Computed values

formula  symmetry  method  volume [Å³/atom]
Ga₂RaAs₂O₇  R32  DFT (r2SCAN)  17.8